{"compound": "Ag₃Zn₂Al₃", "space_group": "P1̄", "method": "r²SCAN", "cell volume V (8 atoms) [Å³]": 127.4}
{"compound": "HfZrAu2Al2", "space_group": "Amm2", "method": "r²SCAN", "volume of the conventional unit cell [Å³]": 221.6, "number of formula units Z": 2}
{"compound": "Al3CrO6", "space_group": "R-3", "method": "r2SCAN+U", "conventional cell volume (hexagonal axes) [Å³]": 528.0, "number of formula units Z": 6}
{"compound": "Ta₄WHfC₆", "space_group": "P3m1", "method": "PET-OMAD-S (machine-learned potential)", "conventional cell volume [Å³]": 132.1, "number of formula units Z": 1}
{"compound": "ordered Zr₀.₅Ti₀.₅Ge", "space_group": "P4/mmm", "method": "LDA", "unit cell volume [Å³]": 71.77, "number of atoms in the cell": 4}
{"compound": "K₂ZnZrSe₄", "space_group": "C2/m", "method": "r2SCAN+rVV10", "conventional cell volume [Å³]": 834.9, "number of formula units Z": 4}
{"compound": "K₂ReO₄", "space_group": "C2/m", "method": "r²SCAN", "unit cell volume [Å³]": 509.9, "number of formula units Z": 4}
{"compound": "HfTa5C3O", "space_group": "R-3m", "method": "r2SCAN+rVV10", "unit cell volume (hexagonal axes, 60 atoms) [Å³]": 811.8, "volume per atom [Å³]": 13.53}
{"compound": "SnW2S8", "space_group": "P-3m1", "method": "r2SCAN+D3(BJ)", "unit cell volume (Z = 1) [Å³]": 286.1}
{"compound": "Cs₂H₂FBr₃", "space_group": "Fmm2", "method": "LDA", "unit cell volume (Z = 4) [Å³]": 910.1, "volume per atom [Å³]": 28.44}
{"compound": "HfB₁₂", "space_group": "Fm3̄m", "method": "r²SCAN", "conventional cell volume [Å³]": 400.8, "number of formula units Z": 4}
{"compound": "Ti₁₂O₂₃(O₂)", "space_group": "Cm", "method": "HSE06", "unit cell volume [Å³]": 1703, "number of formula units Z": 4}